Calculated properties

At the DFT (r2SCAN) level, LuHCl [R-3m] shows an intraband plasma frequency Ωp of 1.5 eV, a root-mean-square Fermi velocity of 0.29 ×10⁶ m/s, an ω_log of 12 meV, an Allen–Dynes root-mean-square phonon frequency ω2 of 36 meV, a λ⟨ω²⟩ of 260 meV² and a λ-weighted median phonon energy of 11 meV.

At the PBEsol+SOC level, PdPt2Sn4 [R-3m] shows an intraband plasma frequency Ωp of 5.8 eV, a root-mean-square Fermi velocity of 0.92 ×10⁶ m/s, an ω_log of 9.3 meV, an Allen–Dynes root-mean-square phonon frequency ω2 of 12 meV, a λ⟨ω²⟩ of 51 meV² and a λ-weighted median phonon energy of 8.5 meV.

According to DFT (r2SCAN), Sc3SiS2 [Immm] has an intraband plasma frequency Ωp of 4.2 eV, a root-mean-square Fermi velocity of 0.66 ×10⁶ m/s, an ω_log of 27 meV, an Allen–Dynes root-mean-square phonon frequency ω2 of 30 meV, a λ⟨ω²⟩ of 210 meV² and a λ-weighted median phonon energy of 27 meV.

According to DFT (r2SCAN), PrZn5 [P6/mmm] has an intraband plasma frequency Ωp of 4.5 eV, a root-mean-square Fermi velocity of 0.64 ×10⁶ m/s, an ω_log of 10 meV, an Allen–Dynes root-mean-square phonon frequency ω2 of 13 meV, a λ⟨ω²⟩ of 88 meV² and a λ-weighted median phonon energy of 11 meV.

At the DFT (r2SCAN) level, YNiGe3 [Cmmm] shows an intraband plasma frequency Ωp of 4.2 eV, a root-mean-square Fermi velocity of 0.70 ×10⁶ m/s, a spin-summed Fermi-level DOS of 0.24 per eV per atom, an electron-phonon coupling parameter λep of 0.43, an electron-phonon coupling parameter for transport of 0.43 and an energy below which phonons contribute 50% of the transport coupling constant λtr of 13 meV.

According to DFT (r2SCAN), Al3Zr5C [P6_3/mcm] has a plasma energy ħω_p along a of 2.0 eV and a plasma energy along the c axis of 5.3 eV.

At the PBEsol+SOC level, SnAlHf4C2 [P-6m2] shows an intraband plasma frequency Ωp of 4.0 eV, a root-mean-square Fermi velocity of 0.59 ×10⁶ m/s, an ω_log of 20 meV, an Allen–Dynes root-mean-square phonon frequency ω2 of 30 meV, a λ⟨ω²⟩ of 230 meV² and a λ-weighted median phonon energy of 18 meV.

At the DFT (r2SCAN) level, PdMgCa [Pnma] shows a plasma energy ħω_p along a of 4.6 eV, an ωp (E ∥ b) of 4.9 eV and a plasma energy along the c axis of 4.2 eV.

At the DFT (r2SCAN) level, AgHf2 [I4/mmm] shows a plasma energy ħω_p along a of 3.8 eV and a plasma energy along the c axis of 3.4 eV.

According to DFT (r2SCAN), Pd3Cu2Ag [P4/mmm] has a plasma energy ħω_p along a of 6.4 eV and a plasma energy along the c axis of 5.5 eV.

At the DFT (r2SCAN) level, La2BaTe3 [P-3m1] shows a plasma energy ħω_p along a of 3.0 eV and a plasma energy along the c axis of 1.9 eV.

At the DFT (r2SCAN) level, AgYSb2 [P4/nmm] shows an intraband plasma frequency Ωp of 4.6 eV, a root-mean-square Fermi velocity of 0.81 ×10⁶ m/s, a spin-summed Fermi-level DOS of 0.31 per eV per atom, an electron-phonon coupling parameter λep of 0.34, an electron-phonon coupling parameter for transport of 0.47 and an energy below which phonons contribute 50% of the transport coupling constant λtr of 14 meV.

According to DFT (r2SCAN), GaRh4La2Ge3 [P-4m2] has an intraband plasma frequency Ωp of 3.7 eV, a root-mean-square Fermi velocity of 0.40 ×10⁶ m/s, an ω_log of 9.2 meV, an Allen–Dynes root-mean-square phonon frequency ω2 of 12 meV, a λ⟨ω²⟩ of 130 meV² and a λ-weighted median phonon energy of 8.5 meV.

According to DFT (r2SCAN), Sn3NiBa [I4mm] has an intraband plasma frequency Ωp of 4.2 eV, a root-mean-square Fermi velocity of 0.66 ×10⁶ m/s, a spin-summed Fermi-level DOS of 0.40 per eV per atom, an electron-phonon coupling parameter λep of 0.33, an electron-phonon coupling parameter for transport of 0.33 and an energy below which phonons contribute 50% of the transport coupling constant λtr of 12 meV.

At the PBEsol+SOC level, Hf5Ge3 [P63/mcm] shows an intraband plasma frequency Ωp of 2.9 eV, a root-mean-square Fermi velocity of 0.40 ×10⁶ m/s, an ω_log of 13 meV, an Allen–Dynes root-mean-square phonon frequency ω2 of 16 meV, a λ⟨ω²⟩ of 63 meV² and a λ-weighted median phonon energy of 13 meV.